Q: What does r²SCAN give for iridium indium boride (Ir<sub>2</sub>InB) in Cmcm, orthorhombic?
A: The conventional cell volume is 221.2 Å³ and the number of formula units Z is 4.

Task: estimate the r²SCAN result for LuTi3N4 in P63/mmc.
Answer: conventional cell volume (Z = 2) 164.2 Å³

Task: estimate the LDA result for HfAu intermetallic in P4/nmm, tetragonal.
Answer: conventional cell volume (Z = 2) 73.32 Å³ and volume per atom 18.33 Å³

Q: What does r²SCAN give for Na3LuF6 in P-1?
A: The conventional cell volume is 268.2 Å³, the number of atoms in the cell is 20 and the volume per atom is 13.41 Å³.